DFT results

* La2Ru3RhSi4 (P-4m2): DFT-r2SCAN unscreened plasma frequency 3.88 eV, Fermi-surface rms average of v_F 4.90 ×10⁵ m/s, product of electrical resistivity ρ and carrier mean free path λ 18.0 ×10⁻¹⁶ Ω m², ħω_p,min 3.14 eV, maximum Drude plasma frequency 5.05 eV, best-axis ρλ 12.5 ×10⁻¹⁶ Ω m²